DFT results

Compound, Symmetry, Method, B_0 [GPa]
tetragonal ScNi4P3, "P4/mmm, #123", DFT (r2SCAN), 180
tetragonal CaMg2Au3, "P4/mmm, #123", DFT-PBEsol, 78